Calculations on Hg2Te3Zn [I4/mmm] with MACE-MPA-0 (machine-learned potential) yield a volume of the conventional unit cell (Z = 2) of 335.9 Å³.
Calculations on Ag2O7W2 [Fd-3m] with r²SCAN+U yield a volume of the conventional unit cell of 1100 Å³ and a number of formula units Z of 8.
With BLYP, we obtain for Co3Pd3Si2 [Pmmm] a volume of the conventional unit cell (8 atoms) of 108.1 Å³ and a volume per atom of 13.52 Å³.
With SevenNet-0 (machine-learned potential), we obtain for Bi2OSr3 [Cmcm] a volume of the conventional unit cell of 784.6 Å³ and a number of formula units Z of 4.
With DFT-r2SCAN, we obtain for Nb2RhZr2 [I4/mmm] a volume of the conventional unit cell (10 atoms) of 186.7 Å³.
With DFT-r2SCAN, we obtain for CdCu4Sn [C2/m] a volume of the conventional unit cell of 177.1 Å³ and a number of atoms in the cell of 12.
With DFT-PBE, we obtain for Ge6Mn6Nd [P6/mmm] a volume of the conventional unit cell of 191.4 Å³ and a number of formula units Z of 1.
Calculations on Ba3NiO4 [R-3c] with DFT-r2SCAN yield a volume of the conventional unit cell (hexagonal axes, 48 atoms) of 884.6 Å³.